{"formula": "a-Ge16Ga7S77", "xc": "a learned potential", "mass density (ρ) [g/cc]": 2.401, "atomic number density [atoms/nm³]": 35.106, "average number of nearest neighbors per atom": 2.477}
{"formula": "Tb3P2S", "sg": "Immm", "xc": "DFT-r2SCAN", "calculated density [g/cc]": 7.02, "formation energy with respect to competing phases [meV atom⁻¹]": -7, "density of states at the Fermi level [per eV per atom]": 0.23}
{"formula": "Sc2WN4", "sg": "P-3m1", "xc": "DFT-r2SCAN", "calculated density [g/cc]": 5.91, "cohesive energy E_c [eV per atom]": 6.40}
{"formula": "MgHfTaN3", "sg": "P63mc", "xc": "DFT-r2SCAN", "calculated density [g/cc]": 10.89, "formation energy with respect to competing phases [meV atom⁻¹]": 35, "cohesive energy E_c [eV per atom]": 6.62, "density of states at the Fermi level [per eV per atom]": 0.01}
{"formula": "amorphous 60.3HfO2–25.4TiO2–5.8Al2O3–8.5SiO2 (mol%)", "xc": "r2SCAN+rVV10", "remark": "a learned potential made the glass", "mass density (ρ) [g/cc]": 7.045, "elastic modulus (E) [GPa]": 130.304, "mean cationic coordination number ⟨CN⟩": 5.868, "avg. bond length [Å]": 2.020, "formation energy per atom [eV per atom]": -3.499}
{"formula": "Y2Rh3AuHg2", "sg": "Pmmm", "xc": "r2SCAN+rVV10", "calculated density [g/cc]": 12.45, "formation energy with respect to competing phases [meV atom⁻¹]": -10, "cohesive energy E_c [eV per atom]": 4.54, "density of states at the Fermi level [per eV per atom]": 0.19}
{"formula": "Al2HfS5", "sg": "R3m", "xc": "r2SCAN+rVV10", "calculated density [g/cc]": 3.95, "formation energy with respect to competing phases [meV atom⁻¹]": 22, "cohesive energy E_c [eV per atom]": 5.14}
{"formula": "amorphous 44.9Nb2O5–29TiO2–10.1SiO2–15.9TeO2 (mol%)", "xc": "r2SCAN+rVV10", "remark": "a learned potential made the glass", "mass density (ρ) [g/cc]": 4.30}
{"formula": "Hg8AlSi2AsTe16", "sg": "P-4", "xc": "r2SCAN+rVV10", "calculated density [g/cc]": 6.99, "cohesive energy E_c [eV per atom]": 2.37, "density of states at the Fermi level [per eV per atom]": 0.019}
{"formula": "Ti2SiC MAX phase", "xc": "DFT-r2SCAN", "calculated density [g/cc]": 4.39, "formation energy with respect to competing phases [meV atom⁻¹]": 34, "cohesive energy E_c [eV per atom]": 6.27, "density of states at the Fermi level [per eV per atom]": 0.36}
{"formula": "SiSeS", "sg": "Pccm", "xc": "HSE06+D3", "calculated density [g/cc]": 2.750, "average nearest-neighbor distance [Å]": 2.200, "lattice constant a [Å]": 5.702, "unit-cell edge length b [Å]": 10.39, "cell length c [Å]": 5.672, "observed": "SiSeS (phase not stated): density = 2.63 g/cm³ (orthorhombic, shock-synthesised)"}
{"formula": "a-Ge17In6Ga5Te72", "xc": "r2SCAN+rVV10", "remark": "a learned potential made the glass", "mass density (ρ) [g/cc]": 5.488, "elastic modulus (E) [GPa]": 22.604, "average number of nearest neighbors per atom": 2.780, "avg. bond length [Å]": 2.731, "formation energy per atom [eV per atom]": -0.036}
{"formula": "MnCo7", "sg": "Im-3m", "xc": "DFT-r2SCAN", "calculated density [g/cc]": 8.60, "formation energy with respect to competing phases [meV atom⁻¹]": -12, "cohesive energy E_c [eV per atom]": 4.61, "density of states at the Fermi level [per eV per atom]": 0.72}
{"formula": "thiospinel NiCo2S4", "xc": "DFT-r2SCAN", "calculated density [g/cc]": 5.04, "formation energy with respect to competing phases [meV atom⁻¹]": -1, "cohesive energy E_c [eV per atom]": 4.22, "density of states at the Fermi level [per eV per atom]": 0.43}
{"formula": "amorphous 47.3Al2O3–47.3SiO2–5.3Ta2O5 (mol%)", "xc": "a learned potential", "mass density (ρ) [g/cc]": 3.077, "atomic number density [atoms/nm³]": 76.853, "mean cationic coordination number": 4.333}
{"formula": "Sr2FeIr4Ge3", "sg": "P-4m2", "xc": "DFT-r2SCAN", "calculated density [g/cc]": 10.86, "average nearest-neighbor distance [Å]": 2.647, "lattice constant a [Å]": 4.226, "cell length c [Å]": 10.43, "average Sr-site bond length (16 nearest neighbors) [Å]": 3.302}
{"formula": "amorphous 38.7PbO–7.5La2O3–53.8TeO2 (mol%)", "xc": "r2SCAN+rVV10", "remark": "a learned potential made the glass", "mass density (ρ) [g/cc]": 6.58}
{"formula": "Cu5Sn2", "sg": "P4/mmm", "xc": "DFT-r2SCAN", "calculated density [g/cc]": 8.484, "average nearest-neighbor distance [Å]": 2.674, "lattice constant a [Å]": 3.786, "cell length c [Å]": 7.580, "average distance from the Cu site to the atoms in its nearest-neighbour shell [Å]": 2.680}
{"formula": "ordered Bi2Te1.5S1.5", "sg": "R3m", "xc": "r2SCAN+rVV10", "calculated density [g/cc]": 7.20, "formation energy with respect to competing phases [meV atom⁻¹]": 14, "cohesive energy E_c [eV per atom]": 3.05}
{"formula": "Ca4C3", "sg": "C2/m", "xc": "DFT-r2SCAN", "calculated density [g/cc]": 2.13, "formation energy with respect to competing phases [meV atom⁻¹]": 132, "cohesive energy E_c [eV per atom]": 4.52, "density of states at the Fermi level [per eV per atom]": 0.36}
{"formula": "Cu3O2F2", "sg": "P21/c", "xc": "DFT-r2SCAN", "calculated density [g/cc]": 5.43, "formation energy with respect to competing phases [meV atom⁻¹]": 44, "cohesive energy E_c [eV per atom]": 3.92}
{"formula": "Fe54Co24B22 metallic glass", "xc": "DFT-r2SCAN", "remark": "a learned potential made the glass", "mass density (ρ) [g/cc]": 7.59}
{"formula": "Ti6MnGe", "sg": "Cmc21", "xc": "DFT-r2SCAN", "calculated density [g/cc]": 5.19, "formation energy with respect to competing phases [meV atom⁻¹]": 82, "cohesive energy E_c [eV per atom]": 4.60, "density of states at the Fermi level [per eV per atom]": 0.73}
{"formula": "rhombohedral EuMo6S8", "xc": "DFT-r2SCAN", "calculated density [g/cc]": 5.78}
{"formula": "Ca4SnBi4", "sg": "Pc", "xc": "DFT-r2SCAN", "calculated density [g/cc]": 6.11, "formation energy with respect to competing phases [meV atom⁻¹]": 81, "cohesive energy E_c [eV per atom]": 3.06}
{"formula": "Zr5As3O", "sg": "P63/mcm", "xc": "DFT-PBEsol", "calculated density [g/cc]": 7.74, "formation energy with respect to competing phases [meV atom⁻¹]": 31, "density of states at the Fermi level [per eV per atom]": 0.40}
{"formula": "Cs2RbRhO6", "sg": "Fm-3m", "case": "+2% biaxial strain in the (001) plane", "xc": "DFT-r2SCAN", "calculated density [g/cc]": 4.614, "average nearest-neighbor distance [Å]": 2.227, "shortest Rb nearest-neighbour distance [Å]": 2.697, "first-shell Rb bond distance (max.) [Å]": 2.806, "strain along the (001) plane normal [%]": -0.647}
{"formula": "ScGe3As5", "sg": "P3m1", "xc": "r2SCAN+rVV10", "calculated density [g/cc]": 5.22, "formation energy with respect to competing phases [meV atom⁻¹]": 41, "cohesive energy E_c [eV per atom]": 3.88, "density of states at the Fermi level [per eV per atom]": 0.10}
{"formula": "amorphous 73.4HfO2–12.7Nb2O5–7.6Y2O3–6.3La2O3 (mol%)", "xc": "r2SCAN+rVV10", "remark": "a learned potential made the glass", "mass density (ρ) [g/cc]": 7.603, "elastic modulus (E) [GPa]": 117.154, "mean cationic coordination number ⟨CN⟩": 6.450, "avg. bond length [Å]": 2.157, "formation energy per atom [eV per atom]": -3.577}
{"formula": "NiHfAsO6", "sg": "P42nm", "xc": "r2SCAN+U", "calculated density [g/cc]": 7.18}
{"formula": "kesterite-type Li2CuPS4", "xc": "DFT-r2SCAN", "calculated density [g/cc]": 2.64, "formation energy with respect to competing phases [meV atom⁻¹]": 4, "cohesive energy E_c [eV per atom]": 3.62}
{"formula": "amorphous 18.3Al2O3–18.9SiO2–62.7TeO2 (mol%)", "xc": "r2SCAN+rVV10", "remark": "a learned potential made the glass", "mass density (ρ) [g/cc]": 4.335, "elastic modulus (E) [GPa]": 54.632, "mean cationic coordination number ⟨CN⟩": 3.990, "avg. bond length [Å]": 1.830, "formation energy per atom [eV per atom]": -1.967}